{"formula": "Ru-Pd-Ga compound RuPdGa2", "sg": "#225", "xc": "DFT (r2SCAN)", "unit cell volume (Z = 4) [Å³]": 221.9}
{"formula": "InAlNSb", "sg": "P-4m2", "xc": "DFT (PBEsol)", "unit cell volume [Å³]": 158.9, "number of atoms in the cell": 8, "volume per atom [Å³]": 19.86}
{"formula": "Ni4MnO5 (nickel manganese oxide)", "sg": "#15", "xc": "r²SCAN+U", "unit cell volume [Å³]": 378.8, "number of formula units Z": 4}
{"formula": "Hf-Nb-Mn compound HfNb2Mn3", "sg": "#123", "xc": "DFT (PBEsol)", "unit cell volume [Å³]": 85.64, "number of atoms in the cell": 6, "volume per atom [Å³]": 14.27}
{"formula": "TiV2Rh9", "sg": "P-3m1", "xc": "r²SCAN+SOC", "unit cell volume (12 atoms) [Å³]": 163.2}
{"formula": "Ba-Mg-Zn-Al compound Ba2MgZnAl", "sg": "#8", "xc": "r²SCAN+SOC", "unit cell volume [Å³]": 323.9, "number of atoms in the cell": 10, "volume per atom [Å³]": 32.39}
{"formula": "SrHfO3 (strontium hafnium oxide)", "sg": "#38", "xc": "PET-OMAD-S (machine-learned potential)", "unit cell volume [Å³]": 137.8, "number of formula units Z": 2}
{"formula": "Heusler Ni2MnIn", "xc": "WC", "unit cell volume [Å³]": 212.8, "number of formula units Z": 4, "volume per atom [Å³]": 13.30}
{"formula": "BaCoF6", "sg": "R-3m", "xc": "r²SCAN+rVV10", "unit cell volume (hexagonal axes, 24 atoms) [Å³]": 329.2, "volume per atom [Å³]": 13.72}
{"formula": "Mg3ZnSe4 (magnesium zinc selenide)", "sg": "#31", "xc": "r²SCAN+rVV10", "unit cell volume [Å³]": 402.2, "number of atoms in the cell": 16}
{"formula": "TbNiSi (terbium nickel silicide)", "sg": "#62", "xc": "DFT (r2SCAN)", "unit cell volume [Å³]": 204.0, "number of atoms in the cell": 12}
{"formula": "NaBa2AgBr6 (sodium barium silver bromide)", "sg": "#146", "xc": "DFT (PBEsol)", "unit cell volume (hexagonal axes, Z = 3) [Å³]": 1004, "volume per atom [Å³]": 33.47}
{"formula": "Ca-La-Rh compound CaLaRh2", "sg": "#225", "xc": "DFT (r2SCAN)", "unit cell volume [Å³]": 339.1, "number of formula units Z": 4, "volume per atom [Å³]": 21.20}
{"formula": "kotulskite (PdTe)", "sg": "#194", "xc": "DFT (r2SCAN)", "unit cell volume (4 atoms) [Å³]": 86.92, "volume per atom [Å³]": 21.73}
{"formula": "Ag3AlGa2O6 (silver aluminum gallium oxide)", "sg": "#12", "xc": "hybrid DFT (HSE06)", "unit cell volume [Å³]": 280.7, "number of atoms in the cell": 24, "volume per atom [Å³]": 11.69}
{"formula": "Bi2TeSe", "sg": "#156", "xc": "PBE+D3(BJ)", "unit cell volume (12 atoms) [Å³]": 373.6, "volume per atom [Å³]": 31.13}
{"formula": "ScTaO4 (scandium tantalum oxide)", "sg": "#15", "xc": "DFT (r2SCAN)", "unit cell volume [Å³]": 264.0, "number of formula units Z": 4, "volume per atom [Å³]": 11.00}
{"formula": "Bi2AsSe", "sg": "#166", "xc": "DFT (r2SCAN)", "unit cell volume (hexagonal axes) [Å³]": 331.1, "number of formula units Z": 3}
{"formula": "V3Mn2SbAs3", "sg": "P2/m", "xc": "DFT (PBE)", "unit cell volume [Å³]": 292.7, "number of atoms in the cell": 18, "volume per atom [Å³]": 16.26}
{"formula": "Zr-Fe-Zn compound Zr2FeZn3", "sg": "#194", "xc": "MACE-MPA-0 (machine-learned potential)", "unit cell volume [Å³]": 191.7, "number of formula units Z": 2, "volume per atom [Å³]": 15.97}
{"formula": "KClF2", "sg": "#194", "xc": "DFT (LDA)", "unit cell volume [Å³]": 161.1, "number of formula units Z": 2}
{"formula": "Ca-Au-Zn-Sn compound CaAuZn2Sn", "sg": "#107", "xc": "HISS", "unit cell volume [Å³]": 216.8, "number of formula units Z": 2}
{"formula": "In5GaNAs5", "sg": "#8", "xc": "MACE-MPA-0 (machine-learned potential)", "unit cell volume [Å³]": 623.7, "number of atoms in the cell": 24}
{"formula": "Y-Zr-Zn compound Y2Zr3Zn2", "sg": "#160", "xc": "PET-MAD-S 1.6 (machine-learned potential)", "unit cell volume (hexagonal axes) [Å³]": 480.3, "number of atoms in the cell": 21}